First-principles data

We ran r2SCAN on an AcPdSi(10-13) slab (space group P63/mmc) and found that its surface energy per unit area is 1.11 J/m2.